DFT results

[r2SCAN+rVV10] TiTl₂Br₅Cl (No. 107): energy spacing of the two uppermost valence bands = 0.00 eV
[r²SCAN] calcium metagermanate wollastonite(001) surface (remark: perhaps lowered by a distortion): γ_surf = 0.70 J m-2
[r²SCAN] ordered ScGa₁.₅Al₀.₅ (No. 69): average Bader volume of Sc = 12.1 Å³, average Bader volume of Ga = 22.6 Å³, average Bader volume of Al = 13.7 Å³
[r²SCAN] ZnFeTi₆ (No. 139): DOS(EF) = 1.02 per eV per atom
[r2SCAN+rVV10 with HSE06 band edges] SiO₂(001) [I4̄2d]/Lu₂Ti₂O₇(100) stack: VBO (film relative to the substrate) = 0.181 eV, CBO (film relative to the substrate) = 3.74 eV
[r²SCAN] Ti4Cu3Ga2 (C2/m): titanium 3d occupation number per atom = 3.0, centroid of the occupied Ti 3d PDOS (EF = 0) = -1.72 eV, copper 3d occupation number per atom = 9.6, centroid of the occupied Cu 3d PDOS (EF = 0) = -3.53 eV, gallium 4s occupation number per atom = 1.3, centroid of the occupied Ga 4s PDOS (EF = 0) = -7.02 eV
[HSE06] TiWAl (I4mm): frequency of the lowest Γ-point optical mode (negative values denote imaginary frequencies) = 215.2 cm⁻¹
[r2SCAN+U+rVV10 shifted to the HSE06 gap] CsTlVCl6 (C2): refractive index in the long-wavelength limit = 2.03, electronic dielectric constant = 4.11, refractive index at 589 nm = 2.12, birefringence in the long-wavelength limit = 0.284, birefringence (λ = 589 nm) = 0.479, direct absorption edge (α = 1 μm⁻¹) = 1.72 eV